First-principles data

[r²SCAN+U] Fe1 O6 W1 Zn2 (space group P1): average spin moment per Fe atom including induced moments = 4 Bohr magnetons
[r²SCAN+rVV10] Bi1 La4 S1 Te2 (space group P2/m): σ_abs/V for a small spherical nanoparticle in water at λ = 400–700 nm = 13 μm²/μm³, σ_abs/V for a small spherical nanoparticle in water at λ = 700–1350 nm = 17 μm²/μm³
[DFT-r2SCAN] NiRuSe4 (space group P21/c): formation energy relative to the convex hull = 8 meV atom⁻¹, energy of cohesion = 3.93 eV atom⁻¹, density ρ = 7.30 g/cm^3
[DFT-r2SCAN] B1 Pd1 Rh1 (space group Fdd2): real part of the dielectric function at 633 nm = -1.3, dielectric loss factor ε″ at 633 nm wavelength = 17
[DFT-r2SCAN] Ru2ZrGe (space group Fm-3m): formation energy relative to the convex hull = 0.0 meV atom⁻¹, energy of cohesion = 6.20 eV atom⁻¹, density ρ = 9.98 g/cm^3
[DFT-r2SCAN] Al1 Ni6 Ta1 (space group P63/mmc): net spin moment = 0.00 Bohr magnetons per atom
[HSE06 + SOC] Ag2ZnSnTe3S (space group Cm), electrons: absolute Seebeck coefficient S(T = 600 K) at doping level N = 1e+18 cm⁻³ = -329 uV/K, absolute Seebeck coefficient S(T = 600 K) at doping level N = 1e+19 cm⁻³ = -198 uV/K, absolute Seebeck coefficient S(T = 600 K) at doping level N = 1e+20 cm⁻³ = -108 uV/K
[r²SCAN+rVV10] Ga2 Se4 Sn1 (space group Cccm), (010) surface, top layer a half-occupied layer of Sn, then Se: E_surf = 0.26 J m-2
[DFT-r2SCAN] As2 Eu1 O6 (space group P-31m): As quadrupolar coupling magnitude = 7.91 MHz, highest As NQR frequency = 3.96 MHz, oxygen electric field gradient (Vzz) = -10.9 ×10²¹ V/m², ηQ(O) = 0.96, O quadrupolar coupling magnitude = 6.72 MHz, highest O NQR frequency = 1.79 MHz
[MACE-MPA-0 (machine-learned potential)] Hf1 O3 Sr1 (space group Cmcm), with the lattice vectors of SrPtO3: lowest optical phonon frequency at Γ (imaginary shown as negative) = 58.43 cm^-1
[DFT-r2SCAN] Au1 Co1 Zr2 (space group P4/mmm): Zr–Co nearest-neighbor distance = 2.79 Å, Zr–Au nearest-neighbor distance = 2.97 Å
[DFT-r2SCAN] Au1 Nb1 (space group P4/nmm), (101) surface: E_surf = 1.81 J m-2
[DFT-r2SCAN] Ge3 Ni1 P4 (space group I-42m): σ_abs/V for a small spherical nanoparticle in water at λ = 400–700 nm = 9.9 μm²/μm³, σ_abs/V for a small spherical nanoparticle in water at λ = 700–1350 nm = 2.3 μm²/μm³
[DFT-PBEsol] Cu1 F6 Pb1 (space group R-3): DOS within ~0.4 eV of EF = 0.267 states/eV per atom, spin polarization P close to the Fermi level = -96.52 %, largest single-site spin moment (m_max) = 0.762 Bohr magnetons
[DFT-r2SCAN] Au1 Bi1 Pd1 (space group I4mm): calculated Eg = 0.00 eV
[r²SCAN+rVV10] Pr1 Rb1 Te4 (space group P4/nbm), (001) surface: E_surf = 0.35 J m-2
[r²SCAN+rVV10] Fr2Hg3Cl8 (space group Cm): ⟨V_Bader⟩(Fr) = 42.7 Å3, ⟨V_Bader⟩(Hg) = 24.0 Å3, ⟨V_Bader⟩(Cl) = 31.4 Å3
[r²SCAN+rVV10 with HSE06 band edges] germanium monosulfide (001) (Pnma) covered by cesium chloride (110) (Pm-3m): band offset VBM(film) − VBM(substrate) = -2.17 eV, band offset CBM(film) − CBM(substrate) = 2.73 eV
[DFT-r2SCAN] K1 Li3 O4 Pb1 (space group P-1): elastic constant C24 = 3.1 GPa, elastic constant C25 = -0.8 GPa, elastic constant C26 = -2.4 GPa, elastic constant C34 = 1.8 GPa, elastic constant C35 = -14.0 GPa, elastic constant C36 = -4.8 GPa
[DFT-PBEsol] Mo1 V1 (space group Pm-3m), (211) surface: vacuum work function = 4.09 eV
[DFT-r2SCAN] Fe1 Te1 Ti1 (space group F-43m): Fe–Te nearest-neighbor distance = 2.53 Å, Fe–Ti nearest-neighbor distance = 2.53 Å
[DFT-HSE06] diamond cubic Si, Co in an interstitial position next to a substitutional In impurity (remark: shallow levels aren't counted): charge state stable across the entire band gap = 0 e
[DFT-HSE06] N1 O1 S2 Y3 (space group C2/m), H in an interstitial position: (+/−) thermodynamic transition level above the valence band edge = 2.42 eV, (+/−) thermodynamic transition level below the conduction band edge = 0.82 eV
[HSE12s] eta-AuSn4 (space group Ccce), ε_[001] = +1.6%, uniaxial: lowest optical phonon frequency at Γ (imaginary shown as negative) = 30.73 cm^-1